Computed values

Formula, Symmetry, Functional, Result
intermetallic Ti2NbGa, P4/mmm, r2SCAN, cell volume V (4 atoms) 65.56 Å³
Au3BrI2, Imm2, PET-OMAD-S (machine-learned potential), cell volume (12 atoms) 385.7 Å³
LiPdH (lithium palladium hydride), P4/mmm, r2SCAN, unit cell volume 30.18 Å³; number of formula units Z 1
Sc4Sb2PS, Cmmm, r2SCAN, volume of the unit cell 354.2 Å³; number of formula units Z 2
Ag2AsS3, Cm, r2SCAN, unit cell volume 536.6 Å³; number of atoms in the cell 24
Ti2NbWN2 (titanium niobium tungsten nitride), P4mm, r2SCAN, unit cell volume 73.91 Å³; number of formula units Z 1
MgCd3Te4 (magnesium cadmium telluride), Cm, PET-MAD-S 1.6 (machine-learned potential), unit-cell volume 557.3 Å³; number of formula units Z 2
Rb2N2F, C2/m, r2SCAN, cell volume V (Z = 2) 214.9 Å³; volume per atom 21.49 Å³